r²SCAN run on Na4SnO4 [P-1] finished: conventional cell volume (18 atoms) = 267.1 Å³
PET-OMat-S (machine-learned potential) run on BaFe2HfO6 [P4/mmm] finished: conventional cell volume = 120.0 Å³, number of atoms in the cell = 10
PW91 run on WO2Br [P4/mmm] finished: unit-cell volume = 76.55 Å³, number of formula units Z = 1
MACE-MPA-0 (machine-learned potential) run on Al2NiCu2 [I4/mmm] finished: cell volume V (10 atoms) = 123.8 Å³, volume per atom = 12.38 Å³